When Al4In2N5P (P3m1) is calculated with vdW-DF3-opt2, the unit cell volume (Z = 1) is 164.0 Å³.
When W2BiSmO9 (Pnma) is calculated with vdW-DF2, the unit cell volume is 793.0 Å³ and the number of atoms in the cell is 52.
When iridium monoboride (P-6m2) is calculated with HSE06, the unit cell volume is 21.20 Å³ and the number of formula units Z is 1.
When K2CmF6 (Immm) is calculated with r²SCAN, the unit cell volume (18 atoms) is 300.6 Å³.